When FePd4Cu3 (space group P4/mmm) is calculated with DFT (r2SCAN), the log moment slope with log volume is 0.20 and the hydrostatic bulk modulus is 175 GPa.

When Fe2Bi3 (space group R-3c) is calculated with DFT (r2SCAN), the volume is 24 Å³ per atom.

When AgCu2InSn8 (space group I4/mmm) is calculated with DFT-PBEsol, the density of states within about 0.4 eV of the Fermi level is 0.425 states/eV per atom, the elastic constant C11 is 88.83 GPa, the elastic constant C12 is 43.07 GPa, the elastic constant C13 is 54.64 GPa, the elastic constant C33 is 74.69 GPa and the elastic constant C44 is -4.43 GPa.

We ran r²SCAN with HSE06 band edges on a Li substitutional on Sr (LiSr) in F6SrZr (space group Cmme) and found that its zero phonon line (electron capture at charge 0) is 7.74 eV, its relaxation energy (electron capture at charge 0) is 3.32 eV, its emission peak if radiative (electron capture at charge 0) is 4.43 eV and its emission width at 300 K (electron capture at charge 0) is 1.10 eV.

When I-42d MgGeAs2(100) on P-4m2 AlGaAs2(001) [zincblende (100)], fit 3 is calculated with r²SCAN+rVV10 with dielectric-dependent hybrid r²SCAN band edges (remark: not checked against measurements), the valence offset (film less substrate) is -0.06 eV and the conduction offset (film less substrate) is -0.23 eV.

When CoTeY4 (space group Pnma) is calculated with DFT (r2SCAN), the elastic constant (C44) is 42.6 GPa, the elastic constant (C55) is 20.7 GPa and the elastic constant (C66) is 41.6 GPa.

When the (100) surface of Cs2HfCl4Br2 (space group C2/m) (12.7 Å film) is calculated with HISS+SOC, the surface ionization energy is 7.3 eV.

When Pb3TeO4I2 (space group Amm2) is calculated with DFT (r2SCAN), the electron density of states mass is 0.51 m_e, the effective density of conduction states at 300 K is 9.1e+18 per cm³, the distance to the next conduction band is 0.22 eV, the hole mass is 1.2 m_e, the hole density of states mass is 4.4 m_e and the effective density of valence states at 300 K is 2.3e+20 per cm³.

When FrS2Sc (space group R-3m) is calculated with r²SCAN+rVV10, the hole mass (in the ab plane) is 1.4 m_e and the hole mass (along c) is 0.52 m_e.

When RbS8Sn4 (space group C2/m) is calculated with r²SCAN+rVV10, the vibrational free energy (50 K) is 33 meV/atom, the vibrational free energy (100 K) is 29 meV/atom, the vibrational free energy (200 K) is 10 meV/atom, the vibrational free energy (298 K) is -20 meV/atom, the vibrational free energy (600 K) is -153 meV/atom and the vibrational free energy (1000 K) is -389 meV/atom.

When CoHfMnSi2 (space group I-4m2) is calculated with MACE-MPA-0 (machine-learned potential) (remark: doubtful: it relaxed to a cell whose proportions differ from the given one's by over 8%), the elastic constant C44 is 95.04 GPa, the Poisson's ratio (Hill average) is 0.284, the longitudinal speed of sound in a polycrystal is 5.753 km/s, the transverse speed of sound in a polycrystal is 3.161 km/s and the elastic Debye temperature is 435.9 K.

When monoclinic AgS2Sb (space group C2/c) is calculated with DFT-PBEsol, the electron effective mass is 0.44 electron masses.

When AlCuRu2 (space group R-3m) is calculated with DFT-PBEsol, the theoretical band gap is 0.0 eV.

When Sc6ZrSn (space group P4/mmm) is calculated with DFT (r2SCAN), the colour CIELAB (L*) is 78, the colour CIELAB (a*) is 1, the colour CIELAB (b*) is 6 and the colour CIELAB (C*) is 7.

When FeSn3Te (space group Pm-3m) is calculated with r²SCAN+rVV10, the shear modulus is 42.1 GPa, the Young's modulus is 107 GPa, the Poisson ratio is 0.27, the density is 7.38 g/cm³, the hydrostatic bulk modulus is 79.2 GPa and the universal anisotropy index is 0.03.

When Sc3Te4 (space group Cmmm) is calculated with r²SCAN+rVV10, the colour CIELAB (L*) is 66, the colour CIELAB (a*) is -4, the colour CIELAB (b*) is 6 and the colour CIELAB (C*) is 7.

When Ba3Bi2O7 (space group I4/mmm) is calculated with DFT (r2SCAN) (remark: has imaginary modes; may be too low, without LO-TO splitting), the highest phonon frequency is 536 cm-1.

We ran DFT (r2SCAN) on AuIn4RhSr2 (space group Amm2) and found that its shear modulus is 26.1 GPa, its Young's modulus is 67.2 GPa, its Poisson ratio is 0.29, its density is 7.76 g/cm³, its hydrostatic bulk modulus is 50.0 GPa and its universal anisotropy index is 0.85.

We ran DFT (r2SCAN) on CuPbSe3Tb (space group Pnma) and found that its elastic constant (C44) is 31.4 GPa, its elastic constant (C55) is 15.9 GPa and its elastic constant (C66) is 25.4 GPa.

When CuBe3AlTe5 (space group P1) (temperature: 300) is calculated with r²SCAN+rVV10, the lattice thermal conductivity in its best direction at 300 K by the Boltzmann equation in r2SCAN is 18.36 W/(m K), the mean lattice thermal conductivity with one isotope of each element at 300 K by the Boltzmann equation in r2SCAN is 18.97 W/(m K), the share of the heat-carrying phonons' scattering that is by four-phonon collisions at 300 K by the Boltzmann equation in r2SCAN is 8.3 %, the free path beyond which half of the heat is carried at 300 K by the Boltzmann equation in r2SCAN is 209.3 nm, the lattice thermal conductivity along a at 300 K by the Boltzmann equation in r2SCAN is 18.05 W/(m K) and the lattice thermal conductivity along b at 300 K by the Boltzmann equation in r2SCAN is 18.09 W/(m K).

We ran hybrid DFT (HSE06) on the O5RbSr2Ta(100) surface (space group Immm) (film thickness 8.0 Å) and found that its theoretical band gap is 3.5 eV.

We ran DFT (r2SCAN) on Zr5In2Ge2 (space group Cmce) and found that its quadrupole coupling size (Ge) is 29.6 MHz and its highest NQR line (Ge) is 4.92 MHz.

We ran r²SCAN+rVV10 on the orthorhombic antiperovskite Ba3OSi(010) surface (terminated by half a plane of Ba over BaSi, from the bulk band edges) and found that its surface electron affinity is 1.8 eV.

When AuCa4Ni (space group C2/c) is calculated with DFT (r2SCAN), the states at the Fermi level per eV per atom of its element (Ca 3d) is 0.42, the states at the Fermi level per eV per atom of its element (Ni 3d) is 0.28 and the states at the Fermi level per eV per atom of its element (Au 5d) is 0.031.